Simulation summary

* PbSrZr2O6 [#121]: MACE-MPA-0 (machine-learned potential) unit cell volume (Z = 2) 290.6 Å³
* CsCuCd3Te4 [#8]: r²SCAN+rVV10 unit cell volume (Z = 2) 611.6 Å³
* Mo15S19 [#176]: r2SCAN unit cell volume (68 atoms) 1416 Å³
* CuLaO2 [#166]: PBEsol unit cell volume (hexagonal axes, 12 atoms) 157.9 Å³, volume per atom 13.16 Å³
* LaAgOSe [P4/nmm]: vdW-DF2 unit cell volume (8 atoms) 177.8 Å³
* Tl2MoO4 [#33]: r²SCAN+rVV10 unit cell volume 530.6 Å³, number of atoms in the cell 28, volume per atom 18.95 Å³
* NH2Se2Br2 [P-1]: r²SCAN+D4 unit cell volume 310.1 Å³, number of atoms in the cell 14
* Rb2HgCd2Te4 [Ibam]: r²SCAN+rVV10 unit cell volume 1300 Å³, number of atoms in the cell 36